DFT results

DFT-LDA gives WMoSe2Te2 (P-6m2) a unit-cell volume of 130.2 Å³ and a number of formula units Z of 1. r2SCAN meta-GGA predicts that Sc2Co2Si (Immm) has a cell volume V (10 atoms) of 149.9 Å³ and a volume per atom of 14.99 Å³.